Ni2GaO5B ludwigite / r2SCAN+U / vibrational contribution to the free energy at 50 K 85 meV atom⁻¹ / vibrational contribution to the free energy at 100 K 85 meV atom⁻¹ / vibrational contribution to the free energy at 200 K 79 meV atom⁻¹ / vibrational contribution to the free energy at 298 K 66 meV atom⁻¹ / vibrational contribution to the free energy at 600 K -5 meV atom⁻¹ / vibrational contribution to the free energy at 1000 K -151 meV atom⁻¹
Ag2BaGeSe3S (space group #1) / r2SCAN+rVV10 / vibrational contribution to the free energy at 50 K 23 meV atom⁻¹ / vibrational contribution to the free energy at 100 K 16 meV atom⁻¹ / vibrational contribution to the free energy at 200 K -12 meV atom⁻¹ / vibrational contribution to the free energy at 298 K -50 meV atom⁻¹ / vibrational contribution to the free energy at 600 K -213 meV atom⁻¹ / vibrational contribution to the free energy at 1000 K -487 meV atom⁻¹
SnCoF6 (space group #148) / r2SCAN+U / vibrational contribution to the free energy at 50 K 53 meV atom⁻¹ / vibrational contribution to the free energy at 100 K 50 meV atom⁻¹ / vibrational contribution to the free energy at 200 K 38 meV atom⁻¹ / vibrational contribution to the free energy at 298 K 17 meV atom⁻¹ / vibrational contribution to the free energy at 600 K -86 meV atom⁻¹ / vibrational contribution to the free energy at 1000 K -280 meV atom⁻¹
Cd3SiO5 (space group #129) / r2SCAN meta-GGA / vibrational contribution to the free energy at 50 K 65 meV atom⁻¹ / vibrational contribution to the free energy at 100 K 62 meV atom⁻¹ / vibrational contribution to the free energy at 200 K 49 meV atom⁻¹ / vibrational contribution to the free energy at 298 K 29 meV atom⁻¹ / vibrational contribution to the free energy at 600 K -70 meV atom⁻¹ / vibrational contribution to the free energy at 1000 K -256 meV atom⁻¹
arsenopyrite-type FeAsTe / r2SCAN meta-GGA / vibrational contribution to the free energy at 50 K 38 meV atom⁻¹ / vibrational contribution to the free energy at 100 K 36 meV atom⁻¹ / vibrational contribution to the free energy at 200 K 21 meV atom⁻¹ / vibrational contribution to the free energy at 298 K -3 meV atom⁻¹ / vibrational contribution to the free energy at 600 K -120 meV atom⁻¹ / vibrational contribution to the free energy at 1000 K -334 meV atom⁻¹
Ag2BaGeTe3Se (space group #1) / r2SCAN+rVV10 / vibrational contribution to the free energy at 50 K 16 meV atom⁻¹ / vibrational contribution to the free energy at 100 K 7 meV atom⁻¹ / vibrational contribution to the free energy at 200 K -27 meV atom⁻¹ / vibrational contribution to the free energy at 298 K -72 meV atom⁻¹ / vibrational contribution to the free energy at 600 K -255 meV atom⁻¹ / vibrational contribution to the free energy at 1000 K -558 meV atom⁻¹
VLiRb2S4 (space group #70) / r2SCAN+rVV10 / vibrational contribution to the free energy at 50 K 38 meV atom⁻¹ / vibrational contribution to the free energy at 100 K 33 meV atom⁻¹ / vibrational contribution to the free energy at 200 K 12 meV atom⁻¹ / vibrational contribution to the free energy at 298 K -19 meV atom⁻¹ / vibrational contribution to the free energy at 600 K -154 meV atom⁻¹ / vibrational contribution to the free energy at 1000 K -392 meV atom⁻¹
Zr6O11 (space group #25) / r2SCAN meta-GGA / vibrational contribution to the free energy at 50 K 66 meV atom⁻¹ / vibrational contribution to the free energy at 100 K 64 meV atom⁻¹ / vibrational contribution to the free energy at 200 K 55 meV atom⁻¹ / vibrational contribution to the free energy at 298 K 38 meV atom⁻¹ / vibrational contribution to the free energy at 600 K -49 meV atom⁻¹ / vibrational contribution to the free energy at 1000 K -220 meV atom⁻¹
SrMnO(BO3) (space group Pnma) / r2SCAN+U / vibrational contribution to the free energy at 50 K 85 meV atom⁻¹ / vibrational contribution to the free energy at 100 K 84 meV atom⁻¹ / vibrational contribution to the free energy at 200 K 75 meV atom⁻¹ / vibrational contribution to the free energy at 298 K 60 meV atom⁻¹ / vibrational contribution to the free energy at 600 K -18 meV atom⁻¹ / vibrational contribution to the free energy at 1000 K -174 meV atom⁻¹
clinohedrite (CaZnSiO4·H2O) / r2SCAN meta-GGA / vibrational contribution to the free energy at 50 K 124 meV atom⁻¹ / vibrational contribution to the free energy at 100 K 123 meV atom⁻¹ / vibrational contribution to the free energy at 200 K 116 meV atom⁻¹ / vibrational contribution to the free energy at 298 K 104 meV atom⁻¹ / vibrational contribution to the free energy at 600 K 35 meV atom⁻¹ / vibrational contribution to the free energy at 1000 K -104 meV atom⁻¹
VSr2O4 (space group #14) / r2SCAN+U / vibrational contribution to the free energy at 50 K 56 meV atom⁻¹ / vibrational contribution to the free energy at 100 K 53 meV atom⁻¹ / vibrational contribution to the free energy at 200 K 40 meV atom⁻¹ / vibrational contribution to the free energy at 298 K 19 meV atom⁻¹ / vibrational contribution to the free energy at 600 K -84 meV atom⁻¹ / vibrational contribution to the free energy at 1000 K -278 meV atom⁻¹
Au3FeO6 (space group #12) / r2SCAN+U / vibrational contribution to the free energy at 50 K 66 meV atom⁻¹ / vibrational contribution to the free energy at 100 K 64 meV atom⁻¹ / vibrational contribution to the free energy at 200 K 53 meV atom⁻¹ / vibrational contribution to the free energy at 298 K 35 meV atom⁻¹ / vibrational contribution to the free energy at 600 K -58 meV atom⁻¹ / vibrational contribution to the free energy at 1000 K -235 meV atom⁻¹